Calculated properties

According to r²SCAN+rVV10, rhombohedral Pb3 S4 Sb2 Te2 (R-3m) has a Pb 6s orbital occupancy per atom of 1.9, a barycentre of the filled part of the Pb 6s band referenced to the valence band edge Ev of -7.56 eV, a Pb 6p orbital occupancy per atom of 1.5, a Sb 5s orbital occupancy per atom of 1.9, a barycentre of the filled part of the Sb 5s band referenced to the valence band edge Ev of -8.75 eV and a Sb 5p orbital occupancy per atom of 2.6.